Simulation summary

When the (010) facet of Tl4As2S5 (Cm) is calculated with band alignment in G0W0 (on r²SCAN's bands) (remark: a learned potential puts a cut that couldn't be used 0.09 J/m² lower), the ionisation energy of the most stable surface (G₀W₀) is 5.80 eV and the G0W0 electron affinity of the most stable surface is 3.98 eV.